Q: What does r2SCAN meta-GGA give for orthorhombic Cu12Sb3AsS16 [No. 38]?
A: The E above hull is 19 meV/atom, the cohesive energy Ec is 3.57 eV/atom, the density of states at the Fermi level is 0.09 per eV per atom, the band value of the electronic specific heat coefficient is 7.0 mJ/(mol K²), the mass density is 4.67 g/cm³ and the heat of formation with spin-orbit effects included is -0.300 eV/atom.

Task: estimate the r2SCAN meta-GGA result for orthorhombic BaNi5Sn2 [No. 71].
Answer: E above hull 260 meV/atom, cohesive energy Ec 4.00 eV/atom, density of states at the Fermi level 0.93 per eV per atom, band value of the electronic specific heat coefficient 17.52 mJ/(mol K²), mass density 7.96 g/cm³ and heat of formation with spin-orbit effects included -0.020 eV/atom

Task: estimate the r2SCAN meta-GGA result for tetragonal Sc4RuIr [No. 123].
Answer: E above hull 80 meV/atom, cohesive energy Ec 5.53 eV/atom, density of states at the Fermi level 0.64 per eV per atom, band value of the electronic specific heat coefficient 9.00 mJ/(mol K²), mass density 6.46 g/cm³ and heat of formation with spin-orbit effects included -0.602 eV/atom

Task: estimate the r2SCAN meta-GGA result for tetragonal Hf2Pd [No. 139].
Answer: E above hull 0.0 meV/atom, cohesive energy Ec 6.12 eV/atom, density of states at the Fermi level 0.58 per eV per atom, band value of the electronic specific heat coefficient 4.08 mJ/(mol K²), mass density 13.31 g/cm³ and heat of formation with spin-orbit effects included -0.516 eV/atom

Task: estimate the r2SCAN meta-GGA result for tetragonal La2Ni3PtSn4 [No. 115].
Answer: E above hull 18 meV/atom, cohesive energy Ec 4.72 eV/atom, density of states at the Fermi level 0.61 per eV per atom, band value of the electronic specific heat coefficient 14.4 mJ/(mol K²), mass density 8.93 g/cm³ and heat of formation with spin-orbit effects included -0.663 eV/atom

Task: estimate the r2SCAN meta-GGA result for BaGdO2 [R-3m].
Answer: E above hull 90 meV/atom, cohesive energy Ec 5.89 eV/atom, density of states at the Fermi level 0.30 per eV per atom, band value of the electronic specific heat coefficient 2.80 mJ/(mol K²) and mass density 7.81 g/cm³

Q: What does r2SCAN meta-GGA give for orthorhombic Ta2WAu [No. 65]?
A: The E above hull is 95 meV/atom, the cohesive energy Ec is 6.88 eV/atom, the density of states at the Fermi level is 0.51 per eV per atom, the band value of the electronic specific heat coefficient is 4.76 mJ/(mol K²), the mass density is 18.03 g/cm³ and the heat of formation with spin-orbit effects included is -0.073 eV/atom.

Task: estimate the r2SCAN meta-GGA result for cubic La2AuGe [No. 225].
Answer: E above hull 110 meV/atom, cohesive energy Ec 4.63 eV/atom, density of states at the Fermi level 0.53 per eV per atom, band value of the electronic specific heat coefficient 5.00 mJ/(mol K²), mass density 8.46 g/cm³ and heat of formation with spin-orbit effects included -0.833 eV/atom

Q: What does r2SCAN meta-GGA give for LaPt2CuAl [I-4m2]?
A: The E above hull is 59 meV/atom, the cohesive energy Ec is 5.48 eV/atom, the density of states at the Fermi level is 0.41 per eV per atom, the band value of the electronic specific heat coefficient is 4.80 mJ/(mol K²), the mass density is 10.79 g/cm³ and the heat of formation with spin-orbit effects included is -0.903 eV/atom.

Q: What does r2SCAN meta-GGA give for orthorhombic Fe3Pd4Au [No. 51]?
A: The E above hull is 48 meV/atom, the cohesive energy Ec is 4.32 eV/atom, the density of states at the Fermi level is 0.53 per eV per atom, the band value of the electronic specific heat coefficient is 10.00 mJ/(mol K²), the mass density is 11.38 g/cm³ and the heat of formation with spin-orbit effects included is -0.098 eV/atom.

Q: What does r2SCAN meta-GGA give for tetragonal Cu4AgZn5 [No. 123]?
A: The E above hull is 14 meV/atom, the cohesive energy Ec is 2.67 eV/atom, the density of states at the Fermi level is 0.25 per eV per atom, the band value of the electronic specific heat coefficient is 5.8 mJ/(mol K²) and the mass density is 8.76 g/cm³.

Q: What does r2SCAN meta-GGA give for Sc3CoNi [Pmmn]?
A: The E above hull is 92 meV/atom, the cohesive energy Ec is 4.52 eV/atom, the density of states at the Fermi level is 0.29 per eV per atom, the band value of the electronic specific heat coefficient is 3.45 mJ/(mol K²) and the mass density is 4.74 g/cm³.